Calculated properties

Calculations on CaRh2B2 (Fddd, No. 70) with r2SCAN yield a Ca rms displacement from equilibrium along a, ⟨u_a²⟩^(1/2), at 298 K of 0.094 Å, a root mean square displacement (RMSD) of Ca along the crystallographic b axis at 298 K of 0.086 Å, a √⟨u_c²⟩ of Ca at 298 K of 0.113 Å, a Rh rms displacement from equilibrium along a, ⟨u_a²⟩^(1/2), at 298 K of 0.069 Å, a root mean square displacement (RMSD) of Rh along the crystallographic b axis at 298 K of 0.062 Å and a √⟨u_c²⟩ of Rh at 298 K of 0.065 Å.